First-principles data

At the r²SCAN+rVV10 level, K2Si2O5·10H2O (C2, No. 5) shows a compression modulus of 33 GPa. According to HSE06 with spin–orbit coupling, CB electrons in LaInGeS4 (P21, No. 4) has a 900 K Seebeck coefficient when doped to 1e+18 carriers per cubic centimeter of -684 μV/K, a 900 K Seebeck coefficient when doped to 1e+19 carriers per cubic centimeter of -486 μV/K, a 900 K Seebeck coefficient when doped to 1e+20 carriers per cubic centimeter of -289 μV/K and a 900 K Seebeck coefficient when doped to 1e+21 carriers per cubic centimeter of -101 μV/K.